First-principles data

Q: What does GGA-PBEsol give for ZrSiC2 [P63mc, hexagonal]?
A: The unit-cell volume is 104.9 Å³ and the number of atoms in the cell is 8.

Q: What does r²SCAN give for ScTi2Ru [Immm]?
A: The cell volume V (8 atoms) is 137.8 Å³.

Task: estimate the r²SCAN result for Pd7Fe21N6 [R-3, rhombohedral].
Answer: unit cell volume (hexagonal axes) 1179 Å³ and number of formula units Z 3

Q: What does GGA-PBEsol give for TiTaSi3C5 [Cm, monoclinic]?
A: The volume of the conventional unit cell is 231.0 Å³, the number of formula units Z is 2 and the volume per atom is 11.55 Å³.

Task: estimate the EAM (force field) result for NiPdCoFe3 [P4mm, tetragonal] (remark: doubtful: it relaxed to a cell whose proportions differ from the given one's by over 8%).
Answer: volume of the conventional unit cell (6 atoms) 71.89 Å³

Task: estimate the PET-MAD-S 1.6 (machine-learned potential) result for NbS2 [I41/amd].
Answer: volume of the conventional unit cell 227.2 Å³ and number of atoms in the cell 12

Task: estimate the SevenNet-0 (machine-learned potential) result for Ta2CN [P4/nmm, tetragonal].
Answer: conventional cell volume (Z = 2) 89.10 Å³

Q: What does Stillinger-Weber (force field) give for HgCd3S3Se [Pm, monoclinic]?
A: The volume of the conventional unit cell is 204.9 Å³, the number of formula units Z is 1 and the volume per atom is 25.62 Å³.

Q: What does r2SCAN+rVV10 give for Fe2GeO4 [Fd-3m]?
A: The cell volume (Z = 8) is 584.1 Å³.

Q: What does GGA-PBE give for VTi3O8 [P-4m2, tetragonal]?
A: The unit cell volume is 138.1 Å³ and the number of formula units Z is 1.

Q: What does r2SCAN+U give for V2CoNa2O7 [P-421m, tetragonal]?
A: The unit cell volume (Z = 2) is 346.3 Å³.

Task: estimate the GGA-PBEsol result for BaSn2S3 [I4/mmm].
Answer: volume of the unit cell (12 atoms) 321.0 Å³

Q: What does r²SCAN give for Pt2Rh8Mn [C2/m, monoclinic]?
A: The cell volume V is 308.0 Å³, the number of formula units Z is 2 and the volume per atom is 14.00 Å³.

Q: What does GGA-PBEsol give for Zn7S5SeTe [R3m, rhombohedral]?
A: The unit cell volume (hexagonal axes) is 875.6 Å³ and the number of formula units Z is 3.

Q: What does r²SCAN give for MnFe3B5 [Cmcm]?
A: The unit cell volume (36 atoms) is 286.9 Å³.

Task: estimate the PET-OMat-S (machine-learned potential) result for TiHfMg2N4 [P2/m, monoclinic].
Answer: cell volume V 85.52 Å³ and number of formula units Z 1